DFT results

formula, space group, theory, result
ZrMoO₄, P1̄, r²SCAN+rVV10, conventional cell volume 136.3 Å³; number of formula units Z 2
Na₂RhH₂, I4/mmm, r²SCAN+rVV10, conventional cell volume (Z = 2) 126.1 Å³
AgHgClBr, P3m1, GGA-PBEsol, conventional cell volume 119.5 Å³; number of atoms in the cell 4; volume per atom 29.88 Å³
ScPtIn, P6̄2m, r2SCAN meta-GGA, conventional cell volume (9 atoms) 174.6 Å³
HZO (HfZrO₄), P2₁2₁2, r2SCAN meta-GGA, conventional cell volume (12 atoms) 148.3 Å³; volume per atom 12.36 Å³
Ba3Mg2ZnCu6, C2/m, DFT-LDA, conventional cell volume 525.9 Å³; number of formula units Z 2
Ni₃Sn, Pmmn, GGA-PBE, conventional cell volume 104.0 Å³; number of atoms in the cell 8
half-Heusler LiMgBi, -, r2SCAN meta-GGA, conventional cell volume 311.3 Å³; number of atoms in the cell 12